Crystal  Symmetry  System  Functional  Remark  Result  experiment
orthorhombic chromium thorium nitride CrTh2N3  No. 71  -  DFT-r2SCAN  -  electric field gradient V_zz at Cr -8.94 ×10²¹ V/m²; EFG asymmetry parameter η at the Cr site 0.43; magnitude of C_Q(Cr) 32.4 MHz; highest pure quadrupole resonance frequency of chromium 16.7 MHz; electric field gradient V_zz at Th -15.8 ×10²¹ V/m²; EFG asymmetry parameter η at the Th site 0.07  -
FeTi2O5  Cmcm  (023) surface, ending in O over O, O and O, from the bulk band edges  r2SCAN+U  -  surface IP 5.42 eV  -
monoclinic manganese nickel silicide MnNiSi2  No. 4  -  DFT-r2SCAN  -  product of resistivity and electron mean free path along the least favourable axis 134 ×10⁻¹⁶ Ω m²  -
MnCu  P4/mmm  -  DFT-HSE06  -  mean atomic volume 14.2 A^3/atom  -
SnGe2SiTe8  P-4  -  r2SCAN+D3(BJ)-ATM  doubtful  static dielectric constant 12.9  -
monoclinic GaAl3La2Ca2Si4  No. 8  -  DFT-PBEsol  -  E_f -0.54 eV/atom  -
amorphous Ge47As16Se37  -  -  r2SCAN+rVV10  a learned potential made the glass  ρ 4.82 g/cc  -
tetragonal palladium platinum indium germanide PdPt4InGe  No. 123  -  DFT-r2SCAN  -  Im ε_inter at ħω = 3 eV 13; Im ε_inter at ħω = 5 eV 6.1  -
T-lanthanum copper oxide  No. 139  -  DFT-r2SCAN  -  shear modulus 68.1 GPa; E 179 GPa; negative ratio of transverse to axial strain 0.32; mass density 7.14 g/cc; hydrostatic bulk modulus 161 GPa; A_U 0.42  La2CuO4 (Cmce): shear modulus = 63 GPa (ceramic, corrected to zero porosity), Young's modulus = 152 GPa (ceramic, corrected to zero porosity), density = 7.03 g/cm³ (single crystal, annealed in N2), bulk modulus = 113 GPa (single crystal, 297 K, from measured elastic stiffnesses, parallelepiped resonance)
monoclinic C6Cl2N2S4  No. 14  biaxially strained by +1.2% in the (001) plane  HSE06+D3  -  calculated bandgap 1.52 eV  -
monoclinic Co2Al9(001) with an orthorhombic Pd2B(010) overlayer  -  -  r2SCAN+rVV10  -  ideal work of separation 3.42 J/m2; shortest film–substrate distance 2.00 angstrom; contact potential across the interface 0.13 eV  -
monoclinic In7SnBi5 intermetallic  No. 8  -  r2SCAN+rVV10  -  ⟨q_Bader⟩(In) 0.10 e; ⟨q_Bader⟩(Sn) 0.05 e; ⟨q_Bader⟩(Bi) -0.15 e  -
tetragonal calcium lanthanum telluride Ca4LaTe5  No. 139  -  r2SCAN+rVV10  -  fraction of daylight transmitted by a 10-nm-thick film 86 %; width of the energy range where the principal components of Re ε differ in sign 0.38 eV; mean imaginary part of the interband dielectric function from 800 to 2500 nm 3.1  -
tetragonal WHf4C2N3  No. 107  -  DFT-r2SCAN  -  calculated bandgap 0.00 eV  -
hexagonal MnSr3SbF5  No. 186  -  r2SCAN+U  -  maximum local moment m_max 3.96 Bohr magnetons; μ_0M 0.00 T; energy of the lowest non-ferromagnetic order relative to the ferromagnetic state -85 meV per magnetic atom  -
monoclinic Ga3In2P3S3  No. 6  neutral vacant gallium site (next to 3 P and 1 S), supercell size: 33 atoms  DFT-PBEsol  doubtful  total spin moment per cell 0.324 Bohr magnetons; maximum local spin moment 0.076 Bohr magnetons  -
cubic V6PdGa intermetallic  No. 200  -  MACE-MPA-0 (machine-learned potential)  -  mean atomic volume 13.7 A^3/atom  -
tetragonal barium molybdenum technetium oxide Ba2MoTcO6  No. 123  double counting: following, bands: r2scan, kelvin: 600  r2SCAN+DMFT at 600 K  -  magnetic-ion contribution to the states at the poorer edge of the DMFT gap (0 if there is no gap or a wide band sets it) 0.00 %  -
amorphous In14As5Se72Te9  -  -  r2SCAN+rVV10  a learned potential made the glass  ρ 4.95 g/cc  -
triclinic Nb2YO5N  No. 1  -  DFT-r2SCAN  -  n(Y 4d) per atom summed over filled states 1.1; yttrium 4d band centre (filled states only, valence band top at zero) -3.54 eV; n(Nb 4d) per atom summed over filled states 2.6; niobium 4d band centre (filled states only, valence band top at zero) -4.13 eV; n(O 2p) per atom summed over filled states 4.9; oxygen 2p band centre (filled states only, valence band top at zero) -3.24 eV  -
I-42m Cu2CdGeSe4(103) on R-3m Ba3P2O8(01-15)  -  -  r2SCAN+rVV10 with HSE06 band edges  -  VBO (Cu2CdGeSe4 − Ba3P2O8) 3.35 eV; CBO (Cu2CdGeSe4 − Ba3P2O8) -2.88 eV  -
Hf2PdPt  Amm2  -  DFT-r2SCAN  -  Fermi-level DOS including spin-orbit effects 0.50 per eV per atom  -
monoclinic thorium plutonium bromide ThPuBr5  No. 11  -  r2SCAN+rVV10  -  E_f -1.82 eV/atom  -
K2Cu2GeS4  P2/c  -  DFT-r2SCAN  -  hole band mass in a direction inclined at 3° to [001] 1.8 m0; m_h* (∥ b) 2.3 m0; effective mass of holes at 3° to the bc-plane normal 14 m0  -
tetragonal thorium nickel aluminum silicide ThNiAl4Si2  No. 123  -  DFT-r2SCAN  -  magnitude of C_Q(Ni) 13.4 MHz; highest pure quadrupole resonance frequency of nickel 6.69 MHz; electric field gradient V_zz at Al -2.14 ×10²¹ V/m²; EFG asymmetry parameter η at the Al site 0.86; magnitude of C_Q(Al) 7.60 MHz; highest pure quadrupole resonance frequency of aluminum 2.06 MHz  -
CaRh2P2  I4/mmm  (001) surface, ending in half a plane of Ca over P  DFT-r2SCAN  -  directionally averaged tensile surface stress 2.6 N/m  -
YFe2SiP  I4mm  -  DFT-r2SCAN  -  E_f -0.74 eV/atom  -
orthorhombic NiGeTe  No. 29  -  DFT-r2SCAN  -  E_f -0.12 eV/atom  -
beta-trisilicon tetranitride  -  silicon–hafnium defect pair (Si_N–Hf_Si)  DFT-HSE06  -  E_bind for E_F at midgap (positive if bound) -0.04 eV; E_bind for neutral pair from neutral constituents (positive if bound) 0.48 eV  -
monoclinic lutetium digermanate  No. 12  -  DFT-r2SCAN  -  ΔE_hull 28 meV/atom; cohesive energy 6.11 eV/atom; mass density 6.76 g/cc  -
monoclinic ZnBa2SbAs  No. 11  -  r2SCAN and r2SCAN+rVV10  -  static dielectric constant 18.8  -
monoclinic Ag6AsPS8  No. 6  uniaxial strain ∥ [100]: -0.8%  DFT-HSE06  -  lattice parameter along the a axis 6.574 angstrom; lattice parameter b 7.853 angstrom; unit-cell parameter c 6.958 angstrom; mass density 4.666 g/cc; avg. NN distance r_NN 2.279 angstrom; minimum first-shell distance around S 2.047 angstrom  -